First-principles data

BeGaAsTe (R3m) by DFT-r2SCAN → energy of formation -0.45 eV/atom